Compound	Symmetry	lab value	Theory	Remark	Energy of formation [eV per atom]
Hf2MnSi2	C2/m	-	r2SCAN meta-GGA	-	-0.73
Sr3Tm2Si5	Cmcm	-	r2SCAN meta-GGA	-	-0.59
rock-salt InSe	Fm-3m	InSe (phase not stated): formation enthalpy -118 kJ/mol (298.15 K)	r2SCAN meta-GGA	-	-0.55
KTlCuBr4	P-1	-	r2SCAN+U+rVV10	-	-1.00
La2Mo2C3	C2/m	-	PET-MAD-S 1.6 (machine-learned potential)	-	-0.29
Ni3Cu2Al	P-3m1	-	r2SCAN meta-GGA	-	-0.23
Mg5Pd6Bi	Cmmm	-	r2SCAN meta-GGA	-	-0.62
K5Tl3O	Cmcm	-	r2SCAN meta-GGA	-	-0.52
Sr2Rh3PdGe4	P-4m2	-	r2SCAN meta-GGA	-	-0.72
MgRhPtIn	F-43m	-	r2SCAN meta-GGA	-	-0.68
K3YNb2O8	P-3m1	-	SevenNet-l3i5 (machine-learned potential)	-	-2.57
ordered Mg0.25Cd0.75Se0.5Te0.5	Cmm2	-	LAK	doubtful: it includes the strain energy of another functional's geometry	-0.81